Calculated properties

Formula & Space group & Method & Result \\
\hline
Rb2P2S6 & Immm & DFT-HSE06 & unit-cell volume (20 atoms) 599.4 Å³ \\
Tl4O4C & P-1 & DFT-r2SCAN & cell volume V (Z = 8) 1485 Å³; volume per atom 20.62 Å³ \\
PbLiCsF6 & P312 & DFT-r2SCAN & cell volume V (Z = 1) 171.8 Å³; volume per atom 19.09 Å³ \\
Sn2ZnMgO6 & Cm & DFT-PBEsol & cell volume V (20 atoms) 242.3 Å³ \\
CuCo3 & I4/mmm & MEAM (force field) & cell volume 91.37 Å³; number of atoms in the cell 8; volume per atom 11.42 Å³ \\
GaPtSr & P6_3/mmc & DFT-r2SCAN & conventional cell volume (Z = 2) 144.9 Å³; volume per atom 24.15 Å³ \\
GaAu2BO4 & I-4 & DFT-r2SCAN & volume of the unit cell (Z = 2) 183.7 Å³ \\
Zn2Y3 & Cmmm & DFT-HSE06 & cell volume 261.6 Å³; number of atoms in the cell 10 \\